DFT results

With r2SCAN meta-GGA, we obtain for TmPtAs (P63/mmc, hexagonal) a permittivity at 633 nm (ε1) of 1.7 and a permittivity at 633 nm (ε2) of 15. Calculations on CrOF (Cmcm, orthorhombic) with r²SCAN+U+rVV10 yield a hole mass within layers of 1.1 m_e, a hole density of states mass of 2.4 m_e, an effective density of valence states at 300 K of 9.5e+19 per cm³, a distance to the next valence band of its spin of 0.64 eV and a distance to the valence top of the other spin of 2.07 eV. Calculations on Y3Rh9Sn3B2 (P-62m, hexagonal) with r2SCAN meta-GGA yield a mean Bader charge (Y) of 1.72 e, a mean Bader charge (Rh) of -0.71 e, a mean Bader charge (Sn) of 0.51 e and a mean Bader charge (B) of -0.15 e. Calculations on Sr3BN3 (P4/mmm) with r2SCAN meta-GGA yield a field gradient Vzz (B) of -3.46 ×10²¹ V/m², a field gradient's asymmetry (B) of 0.00, a quadrupole coupling size (B) of 3.40 MHz and a highest NQR line (B) of 1.70 MHz. With r²SCAN+rVV10 with HSE06 band edges, we obtain for a missing Al atom (v_Al) in Al2SiTe (I-42d, tetragonal) a transition level above valence band (+1/-1) of 0.44 eV, a transition level below conduction band (+1/-1) of 1.14 eV, a transition level above valence band (-1/-2) of 1.23 eV and a transition level below conduction band (-1/-2) of 0.35 eV. With r2SCAN meta-GGA, we obtain for the (011) surface of ScZr2Cu3Al3 (Amm2) (ending in Sc over Cu) a work function of 3.36 eV. Calculations on Mg-site Li (Li_Mg) in MgCuP (Pnma, orthorhombic) (at the allowed chemical potentials that minimize its formation energy) with r²SCAN with HSE06 band edges yield a formation energy with Fermi level at valence band top (charge 0) of 0.10 eV and a formation energy with Fermi level at valence band top (charge -1) of 0.11 eV. Calculations on Ca2MgO3 (Cmcm, orthorhombic) (spin-unpolarized) with r2SCAN meta-GGA yield a volume of 12.5 Å³/atom.